BEEF-vdW run on orthorhombic CHfNZr in Pmn2_1 finished: volume of the conventional unit cell (Z = 2) = 104.0 Å³